DFT results

AgCdAlTe$_3$ (Cm), (112) face; r2SCAN+rVV10; surface energy: 0.41 J m⁻²
Ta$_3$WOs (I4mm), (001) face; r2SCAN; surface energy: 3.25 J m⁻²
rhombohedral YOF (R-3m), (0001) surface; r2SCAN; surface energy: 0.52 J m⁻²
Ag$_2$Al (P4/nmm), (100) face, 10.0 Å thick layer; r2SCAN; surface energy: 1.04 J m⁻²
LiBa$_2$ReN$_4$ (P2$_1$/m), (001) face, Ba termination above LiN; r2SCAN; surface energy: 0.66 J m⁻²
KTiTe2 (R-3m), (10-14) surface; r2SCAN+rVV10; surface energy: 0.28 J m⁻²
La5Ge3 (P63/mcm), (0001) surface, another cut; r2SCAN; surface energy: 0.80 J m⁻²
TlAgBiF$_6$ (Cmmm), (111) face; r2SCAN; surface energy: 0.28 J m⁻²
CoFe (Pm-3m), (110) face, 5.9 Å thick layer; SevenNet-0 (machine-learned potential); surface energy: 2.10 J m⁻²
stannite Cu2CdSiTe4 (I-42m), (001) surface; r2SCAN (remark: may be polar); surface energy: 0.84 J m⁻²
Hg$_4$Te$_3$Se (I-42m), (001) face; r2SCAN+rVV10; surface energy: 0.24 J m⁻²
Ta$_2$WRe (Fm-3m), (111) face; r2SCAN; surface energy: 3.74 J m⁻²